Computed values

[r²SCAN] Ga2ZnCuSr2 [Ibam]: V_zz(Ga) = 1.23 ×10²¹ V/m², quadrupole asymmetry parameter for gallium = 0.07, Ga NQCC (absolute value) = 5.07 MHz, highest-frequency Ga NQR line = 2.54 MHz
[r²SCAN+rVV10] monolayer PtSe2 on NiSi2(110): work of adhesion W_adh for rigid separation = 0.507 J/m², interlayer spacing at the contact = 2.87 angstrom, contact work function = 4.80 eV, shift of the vacuum level caused by the 2D overlayer = 0.0901 eV
[GGA-PBEsol] Ta2CSi [P63/mmc]: electronic density of states near the Fermi level (within about 0.4 eV) = 0.346 states/eV per atom
[r²SCAN+rVV10] non-crystalline Zr22Hf11.3O66.7 (remark: a learned potential made the glass; this method failed its lab check; its conductivities tend to be low): harmonic Allen-Feldman heat conductivity at 300 K = 0.960 W m-1 K-1, 300 K thermal diffusivity = 0.374 mm²/s
[PBEsol+DMFT] NiAsTe [P3m1]: maximum PM-phase persistent d-shell moment = 0.043 μ_B, largest instantaneous d-shell moment m_inst = 1.012 μ_B, mass enhancement factor = 1.092
[r²SCAN with HSE06 band edges] Zn2Si2As3P [C2], Si on Zn's site: (2+/+) CTL above the VBM = 1.14 eV, (2+/+) CTL below the CBM = 0.65 eV, (+/0) CTL above the VBM = 1.42 eV, donor ionization energy (+/0) = 0.37 eV
[HSE] Cu2SrGeSe4 [Ama2], F_Se defect, site multiplicity 4, Wyckoff letter b, coordinates 0.25, 0.05, 0.25: (+/−) CTL above the VBM = 1.00 eV, (+/−) CTL below the CBM = 0.70 eV
[r²SCAN with HSE06 band edges] ZnWN2 [P63/mmc], Ce on Zn's site, in equilibrium with the phases into which the crystal would decompose (remark: further charges may be stable): energy of formation for net charge +2 with the electron chemical potential at the VBM = 1.30 eV, energy of formation for net charge +1 with the electron chemical potential at the VBM = 1.71 eV